{"compound": "tetragonal Al2Pt9Mg", "space_group": "P4/mmm, no. 123", "method": "r2SCAN meta-GGA", "unscreened Drude plasma energy [eV]": 5.03, "minimum unscreened plasma energy over polarizations [eV]": 4.59, "lowest plasmon frequency [eV]": 20.17, "solar absorptance α_s (opaque) [%]": 38, "visible light transmittance of a 10 nm film [%]": 12, "spectral width of the indefinite-permittivity range [eV]": 0.00}
{"compound": "tetragonal MgScY2O", "space_group": "P4/mmm, no. 123", "method": "r2SCAN meta-GGA", "unscreened Drude plasma energy [eV]": 3.02, "minimum unscreened plasma energy over polarizations [eV]": 2.90, "lowest plasmon frequency [eV]": 7.39, "solar absorptance α_s (opaque) [%]": 48, "visible light transmittance of a 10 nm film [%]": 28, "spectral width of the indefinite-permittivity range [eV]": 0.00}
{"compound": "hexagonal RhLa2Si3", "space_group": "P6/mmm, no. 191", "method": "r2SCAN meta-GGA", "unscreened Drude plasma energy [eV]": 2.66, "minimum unscreened plasma energy over polarizations [eV]": 2.61, "lowest plasmon frequency [eV]": 14.32, "solar absorptance α_s (opaque) [%]": 50, "visible light transmittance of a 10 nm film [%]": 27, "spectral width of the indefinite-permittivity range [eV]": 0.00}
{"compound": "tetragonal InIr2Fe4Si", "space_group": "P-4m2, no. 115", "method": "r2SCAN meta-GGA", "unscreened Drude plasma energy [eV]": 4.34, "lowest plasmon frequency [eV]": 19.83, "Q_LSP (−ε′/ε″) at 633 nm": 0.10, "solar absorptance α_s (opaque) [%]": 41, "visible light transmittance of a 10 nm film [%]": 24, "spectral width of the indefinite-permittivity range [eV]": 0.00}
{"compound": "hexagonal Al12Pt7Y2", "space_group": "P-6, no. 174", "method": "r2SCAN meta-GGA", "unscreened Drude plasma energy [eV]": 3.51, "minimum unscreened plasma energy over polarizations [eV]": 2.09, "lowest plasmon frequency [eV]": 17.77, "Q_LSP (−ε′/ε″) at 633 nm": 0.05, "solar absorptance α_s (opaque) [%]": 41, "visible light transmittance of a 10 nm film [%]": 26}
{"compound": "cubic InAgLaCa", "space_group": "F-43m, no. 216", "method": "r2SCAN meta-GGA", "unscreened Drude plasma energy [eV]": 3.93, "lowest plasmon frequency [eV]": 10.50, "Q_LSP (−ε′/ε″) at 633 nm": 0.05, "solar absorptance α_s (opaque) [%]": 44, "visible light transmittance of a 10 nm film [%]": 25, "average interband contribution to Im(ε) in the 800–2500 nm range": 22}
{"compound": "monoclinic TaTiSe4", "space_group": "P2/m, no. 10", "method": "r2SCAN+rVV10", "unscreened Drude plasma energy [eV]": 3.43, "minimum unscreened plasma energy over polarizations [eV]": 1.07, "lowest plasmon frequency [eV]": 20.01, "Q_LSP (−ε′/ε″) at 633 nm": 0.03, "solar absorptance α_s (opaque) [%]": 59, "visible light transmittance of a 10 nm film [%]": 65}
{"compound": "monoclinic Ga4AuLa", "space_group": "P2_1/m, no. 11", "method": "r2SCAN meta-GGA", "unscreened Drude plasma energy [eV]": 4.48, "minimum unscreened plasma energy over polarizations [eV]": 4.17, "lowest plasmon frequency [eV]": 13.19, "Q_LSP (−ε′/ε″) at 633 nm": 0.39, "solar absorptance α_s (opaque) [%]": 31, "visible light transmittance of a 10 nm film [%]": 18}
{"compound": "tetragonal Al3Zn4La2Si", "space_group": "P-4m2, no. 115", "method": "r2SCAN meta-GGA", "unscreened Drude plasma energy [eV]": 3.58, "minimum unscreened plasma energy over polarizations [eV]": 2.61, "lowest plasmon frequency [eV]": 13.33, "Q_LSP (−ε′/ε″) at 633 nm": 0.04, "solar absorptance α_s (opaque) [%]": 38, "visible light transmittance of a 10 nm film [%]": 17}
{"compound": "orthorhombic Ga2ZnMg", "space_group": "Pnma, no. 62", "method": "r2SCAN meta-GGA", "unscreened Drude plasma energy [eV]": 5.65, "minimum unscreened plasma energy over polarizations [eV]": 3.99, "lowest plasmon frequency [eV]": 13.48, "Q_LSP (−ε′/ε″) at 633 nm": 0.26, "solar absorptance α_s (opaque) [%]": 26, "visible light transmittance of a 10 nm film [%]": 7}
{"compound": "Mg2Pt", "space_group": "Pnma", "method": "r2SCAN meta-GGA", "unscreened Drude plasma energy [eV]": 6.19, "minimum unscreened plasma energy over polarizations [eV]": 5.82, "lowest plasmon frequency [eV]": 8.72, "Q_LSP (−ε′/ε″) at 633 nm": 1.1, "solar absorptance α_s (opaque) [%]": 27, "visible light transmittance of a 10 nm film [%]": 31}
{"compound": "tetragonal ZnMoTa2", "space_group": "P4/mmm, no. 123", "method": "r2SCAN meta-GGA", "unscreened Drude plasma energy [eV]": 3.61, "lowest plasmon frequency [eV]": 21.38, "solar absorptance α_s (opaque) [%]": 42, "visible light transmittance of a 10 nm film [%]": 18, "spectral width of the indefinite-permittivity range [eV]": 0.00, "average interband contribution to Im(ε) in the 800–2500 nm range": 37}
{"compound": "tetragonal Al2USi", "space_group": "P4/mmm, no. 123", "method": "r2SCAN meta-GGA", "unscreened Drude plasma energy [eV]": 4.94, "minimum unscreened plasma energy over polarizations [eV]": 4.48, "lowest plasmon frequency [eV]": 16.64, "Q_LSP (−ε′/ε″) at 633 nm": 0.15, "solar absorptance α_s (opaque) [%]": 38, "visible light transmittance of a 10 nm film [%]": 21}
{"compound": "YCoIn5", "space_group": "P4/mmm", "method": "r2SCAN meta-GGA", "unscreened Drude plasma energy [eV]": 4.36, "minimum unscreened plasma energy over polarizations [eV]": 3.47, "lowest plasmon frequency [eV]": 12.54, "solar absorptance α_s (opaque) [%]": 39, "visible light transmittance of a 10 nm film [%]": 12, "spectral width of the indefinite-permittivity range [eV]": 0.00}
{"compound": "ScZnGaGe", "space_group": "Pmmm", "method": "r2SCAN meta-GGA", "unscreened Drude plasma energy [eV]": 6.85, "minimum unscreened plasma energy over polarizations [eV]": 6.56, "lowest plasmon frequency [eV]": 15.15, "Q_LSP (−ε′/ε″) at 633 nm": 0.41, "solar absorptance α_s (opaque) [%]": 30, "visible light transmittance of a 10 nm film [%]": 16}
{"compound": "monoclinic Zn2Cu4Y3", "space_group": "C2/m, no. 12", "method": "r2SCAN meta-GGA", "unscreened Drude plasma energy [eV]": 4.88, "minimum unscreened plasma energy over polarizations [eV]": 4.20, "lowest plasmon frequency [eV]": 12.74, "Q_LSP (−ε′/ε″) at 633 nm": 1.7, "solar absorptance α_s (opaque) [%]": 27, "visible light transmittance of a 10 nm film [%]": 47}